Simulation summary

compound, space group, theory, result
Ga2PoSe4, "I4/m, #87", r2SCAN+rVV10, V_zz(Ga) -1.96 ×10²¹ V/m²; asymmetry parameter η of the Ga EFG tensor 0.00; Ga quadrupolar coupling constant C_Q (absolute value) 8.12 MHz; highest-frequency Ga NQR line 4.06 MHz; V_zz(Po) -292 ×10²¹ V/m²; asymmetry parameter η of the Po EFG tensor 0.00
Ba2InNbO6, "P4/mmm, #123", DFT-r2SCAN, V_zz(Ba) -1.30 ×10²¹ V/m²; asymmetry parameter η of the Ba EFG tensor 0.00; Ba quadrupolar coupling constant C_Q (absolute value) 7.44 MHz; highest-frequency Ba NQR line 3.72 MHz; V_zz(In) 18.8 ×10²¹ V/m²; asymmetry parameter η of the In EFG tensor 0.00
La2NiIr3Al4, "P-4m2, #115", DFT-r2SCAN, V_zz(La) 3.82 ×10²¹ V/m²; asymmetry parameter η of the La EFG tensor 0.31; La quadrupolar coupling constant C_Q (absolute value) 19.0 MHz; highest-frequency La NQR line 4.04 MHz; V_zz(Ni) 0.31 ×10²¹ V/m²; asymmetry parameter η of the Ni EFG tensor 0.00
La6RuTe5, "C2/m, #12", r2SCAN+rVV10, V_zz(Ru) -0.66 ×10²¹ V/m²; asymmetry parameter η of the Ru EFG tensor 0.50; Ru quadrupolar coupling constant C_Q (absolute value) 7.30 MHz; highest-frequency Ru NQR line 2.10 MHz